DFT results

## Fe2NiRu (P4/mmm)
GGA-PBE results
remark: another spin order may be lower
total magnetic moment per formula unit: 6.72 μB

## Al3Fe12Ga (Imm2)
GGA-PBEsol results
remark: another spin order may be lower
magnetic moment: 25.45 μB/formula unit

## pyrochlore-type O3PbTi
r2SCAN+U results
magnetic moment per formula unit: 0.00 μB

## MnPdO4 (Cmmm)
r²SCAN results
magnetic moment per formula unit: 0.00 μB

## CHf3N (C2/m)
r²SCAN results
total magnetic moment: 0.00 μB per formula unit

## In2KS4Sc3Se2 (C2/m)
r2SCAN+rVV10 results
total spin moment per formula unit: 0.00 μB

## BrClLa2O2 (P4mm)
r²SCAN results
net moment per formula unit: 0.00 μB

## Fe5GaMn2N8 (Cmm2)
r²SCAN results
magnetic moment: 3.00 μB/formula unit